Computed values

We ran r²SCAN+rVV10 on Cl4 In1 K1 Pb1 (I4mm, no. 107) and found that its volume of the conventional unit cell (14 atoms) is 484.8 Å³. We ran SevenNet-l3i5 (machine-learned potential) on SrSiS3 (Pm-3m) and found that its volume of the conventional unit cell is 104.0 Å³ and its number of formula units Z is 1.